Simulation summary

trigonal OsRbCsF6 (P312, no. 149)
functional: r2SCAN
absolute value of the spin moment μ_S at the Os site (SOC included): 0.96 μ_B
net spin magnetisation including spin-orbit coupling: 1.88 μB per formula unit

tetragonal ordered AuGa1.5Al0.5 (P-4m2, no. 115)
functional: r2SCAN
avg. Bader charge (Au): -1.74 e
avg. Bader charge (Ga): 0.54 e
avg. Bader charge (Al): 1.87 e

Ta2Ru4ZnSn (R-3m), (11-23) surface
functional: r2SCAN
E_vac − E_F: 4.2 eV

rhombohedral Bi4Ga4CdSe (R3m, no. 160)
functional: r2SCAN
lowest optical phonon frequency at Γ (imaginary shown as negative): 22.66 cm-1

trigonal Ti2Pb2K2O7 (P-3, no. 147)
functional: r2SCAN
potassium 3p occupation number per atom: 6.0
centroid of the occupied K 3p PDOS (E_VBM = 0): -11.60 eV
lead 6s occupation number per atom: 1.6
centroid of the occupied Pb 6s PDOS (E_VBM = 0): -5.39 eV
lead 6p occupation number per atom: 1.2
centroid of the occupied Pb 6p PDOS (E_VBM = 0): -2.19 eV

tetragonal ordered Ta0.1Nb0.9 (P4/mmm, no. 123)
functional: r2SCAN
avg. Bader charge (Ta): -0.12 e
avg. Bader charge (Nb): 0.01 e

tetragonal FeLaN2 (I-42d, no. 122)
functional: HSE06
computed minimum direct band gap: 2.25 eV

monoclinic In3AsP2 (Cc, no. 9)
functional: r2SCAN+rVV10
volume: 26 Å³/atom

monoclinic Rh3SrSb2 (C2/m, no. 12), (201)-oriented surface
functional: r2SCAN
E_vac − E_F: 2.8 eV

cubic Cu3TaPo4 (P-43m, no. 215), (100)-oriented surface
functional: r2SCAN+rVV10
surface energy γ: 0.5 J m⁻²

cubic Sc6Mg2NO (Fm-3m, no. 225)
functional: SevenNet-0 (machine-learned potential)
E_f: -1.2 eV per atom

V2Cu3Sb4 (P63/mmc)
functional: r2SCAN
bulk resistivity times mean free path along the axis where the product is largest: 42.3 ×10⁻¹⁶ Ω m²

tetragonal NbP(101) deposited on hexagonal MoTe2(0001)
functional: r2SCAN+rVV10
remark: this method failed a lab check: work of separation
work per unit area to separate the interface into two free surfaces: 0.63 J m⁻²

orthorhombic TiB2O5 (Amm2, no. 38), (120)-oriented surface
functional: r2SCAN
surface energy γ: 0.4 J m⁻²

orthorhombic SrGa2S4 (strontium thiogallate) (Cccm, no. 66), hole-type charge carriers
functional: r2SCAN+SOC
maximum S²σ/τ at 300 K: 19 ×10¹⁰ W/(m K² s)
maximum S²σ/τ at 600 K: 36 ×10¹⁰ W/(m K² s)
maximum S²σ/τ at 900 K: 49 ×10¹⁰ W/(m K² s)

cubic GaCo2Fe (Fm-3m, no. 225)
functional: r2SCAN
net spin moment: 1.3 μ_B/atom
experiment: saturation moment per atom 1.3 μB (low temperature compared to Tc, SQUID magnetometry)

tetragonal PtCoSi4 (P4/mmm, no. 123)
functional: HSE06
remark: doubtful: it includes the strain energy of another functional's geometry
ΔH_mix relative to CoSi2 (Fm-3m) and PtSi2 (Fm-3m): -19.63 meV atom⁻¹

cubic Au5Sc (F-43m, no. 216), same cell size and shape as YAu5
functional: SevenNet-0 (machine-learned potential)
remark: without LO-TO splitting
ω_max(Γ): 211 cm-1

monoclinic Al2Au4Sc3 (C2/m, no. 12)
functional: r2SCAN
orbital-resolved DOS at E_F for Sc 3d (eV⁻¹ per Sc atom): 0.73
orbital-resolved DOS at E_F for Au 5d (eV⁻¹ per Au atom): 0.072
orbital-resolved DOS at E_F for Al 3p (eV⁻¹ per Al atom): 0.38

SrAgAlSn2 (I-4m2)
functional: r2SCAN
principal EFG component V_zz at the Al site: -1.37 ×10²¹ V/m²
EFG asymmetry (Al): 0.00
absolute value of the nuclear quadrupole coupling constant of aluminum: 4.85 MHz
max. NQR freq. (Al): 1.45 MHz
principal EFG component V_zz at the Sn site: 10.9 ×10²¹ V/m²
EFG asymmetry (Sn): 0.89

melt-quenched amorphous Hf2Si2N2O5, La substitutional on Hf (La(Hf)), site average, Fermi energy at the valence band edge, referenced to double hexagonal close-packed La and hexagonal close-packed Hf
functional: r2SCAN
remark: the same calculation in HSE06 failed its lab check in oxides; a learned potential made the glass
defect formation enthalpy in charge state 0: 2.07 eV
defect formation enthalpy in charge state -1: 2.46 eV

Ta2Ru2PtCo3 (C2/m)
functional: HSE06
elastic-constant Debye temperature T_D: 472.2 K

cubic IrV6Ge (Pm-3, no. 200)
functional: r2SCAN
interband part of Im ε(ω) at a photon energy of 3 eV: 18
interband part of Im ε(ω) at a photon energy of 5 eV: 11

monoclinic Sn2Au5Sr2 (C2/m, no. 12)
functional: r2SCAN
real part of the dielectric function at 633 nm: -7.1
imaginary part of the dielectric function at 633 nm: 17

Cd0.75Mg0.25S/Zn0.1875Mg0.8125S0.625Te0.375 on InP(001)
functional: HSE06+SOC
conduction band offset E_c(Zn0.1875Mg0.8125S0.625Te0.375) − E_c(Cd0.75Mg0.25S): 1.007 eV
valence band offset E_v(Cd0.75Mg0.25S) − E_v(Zn0.1875Mg0.8125S0.625Te0.375): -0.864 eV
computed bandgap of Cd0.75Mg0.25S: 2.536 eV
computed bandgap of Zn0.1875Mg0.8125S0.625Te0.375: 2.679 eV

orthorhombic RuMgP (Pnma, no. 62)
functional: r2SCAN
intraband plasma frequency: 3.69 eV
√⟨v_F²⟩: 4.35 ×10⁵ m/s
ρλ: 16.7 ×10⁻¹⁶ Ω m²
minimum plasma frequency: 3.11 eV
largest intraband plasma frequency: 4.63 eV
resistivity scaling figure of merit ρλ for the best axis: 10.7 ×10⁻¹⁶ Ω m²

orthorhombic Rb4OIBr (Cmcm, no. 63)
functional: r2SCAN+SOC
r2SCAN gap with SOC: 1.12 eV

sulvanite-type Cu3VSe4(110)/cubic GaP(110) heterointerface
functional: r2SCAN+rVV10 with HSE06 band edges
valence band offset E_v(Cu3VSe4) − E_v(GaP): 0.279 eV
conduction band offset E_c(Cu3VSe4) − E_c(GaP): -0.237 eV

In3Zr6N4 (P-6m2)
functional: r2SCAN
mass density: 7.37 g/cm^3
energy above the lowest-energy combination of other phases: 47 meV atom⁻¹
atomisation energy per atom: 5.98 eV per atom
DOS(E_F): 0.52 per eV per atom

orthorhombic CoLa3Te (Pnma, no. 62)
functional: r2SCAN+rVV10
distance between the nearest lanthanum and cobalt atoms: 2.28 Å
distance between the nearest lanthanum and tellurium atoms: 3.35 Å

ferroelectric orthorhombic hafnium oxide, Al–Y complex (Al(Hf)–Y(Hf))
functional: PBE0
remark: the host may rearrange around Al_Hf–Y_Hf(+2); the host may rearrange around Al_Hf(+1); the host may rearrange around Y_Hf(+1)
association energy (Al(Hf) (q = +1) + Y(Hf) (q = +1) → (Al(Hf)-Y(Hf)) (q = +2), isolated defects minus complex): 1.40 eV

orthorhombic RuIn2O6 (Pbcn, no. 60)
functional: r2SCAN
mass density: 6.56 g/cm^3
energy above the lowest-energy combination of other phases: 70 meV atom⁻¹
atomisation energy per atom: 4.49 eV per atom
DOS(E_F): 0.10 per eV per atom